Fe5Pt2Pd2Ni (space group P4mm, tetragonal) by r²SCAN (remark: another spin order may be lower) → total magnetic moment 17.63 μB/formula unit
HgCoO2 (space group Pna2_1, orthorhombic) by PBE+U → total magnetic moment 0.00 μB/formula unit
BaLaAgTe3 (space group Cmcm) by r²SCAN+rVV10 → total magnetic moment 0.00 μB/formula unit
Cs5Cd2Tl11 (space group Amm2, orthorhombic) by r²SCAN+rVV10 → total magnetic moment 0.00 μB/formula unit
CsCuF4 (space group I4/mcm, tetragonal) by GGA-PBE → total magnetic moment 0.00 μB/formula unit
Nb2Ni9Zn (space group P-3m1) by GGA-PBEsol → total magnetic moment 0.00 μB/formula unit
chalcopyrite ZnSiP2 (space group I-42d) by HSE06 → total magnetic moment 0.00 μB/formula unit
RbSc2Hf5N8 (space group P6_3/mmc, hexagonal) by r²SCAN → total magnetic moment 0.00 μB/formula unit
FeCo4Mn (space group P6/mmm, hexagonal) by r²SCAN (remark: doubtful; another spin order may be lower) → total magnetic moment 5.88 μB/formula unit
FeB2 (space group P6/mmm, hexagonal) by r²SCAN → total magnetic moment 0.93 μB/formula unit
half-Heusler MgPdSb by r²SCAN → total magnetic moment 0.00 μB/formula unit
Mg4CdTe5 (space group P3m1, trigonal) by r²SCAN → total magnetic moment 0.00 μB/formula unit
Sr2NiF6 (space group Cmce, orthorhombic) by r²SCAN (remark: another spin order may be lower) → total magnetic moment 2.00 μB/formula unit
Hf3SiO8 (space group I-42m, tetragonal) by r²SCAN+rVV10 → total magnetic moment 0.00 μB/formula unit
scheelite-type ZrGeO4 by r²SCANh → total magnetic moment 0.00 μB/formula unit
AlNiO3 (space group R3c, rhombohedral) by MGGAC (remark: another spin order may be lower) → total magnetic moment 1.00 μB/formula unit